Calculated properties

HfCo3P2 (C2/m) / r²SCAN / N(EF): 0.33 per eV per atom
La2CoCu3As4 (P-4m2) / r²SCAN / N(EF): 0.36 per eV per atom
La3Rh2AgIn3 (P-62m) / r²SCAN / N(EF): 0.67 per eV per atom
Ca4Pd2Al3 (C2/m) / r²SCAN / N(EF): 0.53 per eV per atom
ordered Ti2Sn0.5Si0.5C (P-6m2) / r²SCAN / N(EF): 0.41 per eV per atom
ordered BaMg0.75Zn0.25 (P4/mmm) / r²SCAN / N(EF): 0.77 per eV per atom
Co2RhTe6 (C2/m) / r²SCAN / N(EF): 0.25 per eV per atom
ScGa4 (Imma) / r²SCAN / N(EF): 0.29 per eV per atom
Ta2WRu (Fm-3m) / r²SCAN / N(EF): 0.25 per eV per atom
Sr2Au3Ga5 (Ibam) / r²SCAN / N(EF): 0.36 per eV per atom
Ca2Pt4SnSb3 (P-4m2) / r²SCAN / N(EF): 0.48 per eV per atom
CaZnGa2 (Cmcm) / r²SCAN / N(EF): 0.32 per eV per atom
RbBi2F8 (C2/m) / r²SCAN / N(EF): 0.23 per eV per atom
ThBC (P4122) / r²SCAN / N(EF): 0.33 per eV per atom
thallous selenide (Tl2Se) (P-3m1) / r2SCAN+rVV10 / N(EF): 0.033 per eV per atom
VFe2Ru (F-43m) / r²SCAN / N(EF): 0.36 per eV per atom
K2AgCuCl5 (Cmc21) / r2SCAN+U+rVV10 / N(EF): 0.40 per eV per atom
MgFeZn (Imma) / r²SCAN / N(EF): 0.47 per eV per atom
Sn4SbTe2S (P2/m) / r2SCAN+rVV10 / N(EF): 0.38 per eV per atom
V5Mo2Ir (I4/mmm) / r²SCAN / N(EF): 0.47 per eV per atom
Ni3Bi2S2 (R-3m) / r²SCAN / N(EF): 0.41 per eV per atom
Y8Pd2Pt (C2/m) / r²SCAN / N(EF): 0.90 per eV per atom
VMn2Ni9 (P4/mmm) / r²SCAN / N(EF): 0.53 per eV per atom
BaAu3In2 (Cmcm) / r²SCAN / N(EF): 0.48 per eV per atom
Sc4CuGaAl2 (R-3m) / r²SCAN / N(EF): 0.69 per eV per atom
Sc2Co2Sn (Immm) / r²SCAN / N(EF): 0.47 per eV per atom
Fr3MoS4 (Pmmn) / r2SCAN+rVV10 / N(EF): 0.40 per eV per atom
Nb5Mo4Pd (P4/mmm) / r²SCAN / N(EF): 0.86 per eV per atom
CoNi3As2 (Ibam) / r²SCAN / N(EF): 0.54 per eV per atom
Pd3Pt3Sn2 (Pmmm) / r²SCAN / N(EF): 0.22 per eV per atom
YIr3B2 (P6/mmm) / r²SCAN / N(EF): 0.30 per eV per atom
BaSnAs2 (I4/mcm) / r2SCAN+rVV10 / N(EF): 0.022 per eV per atom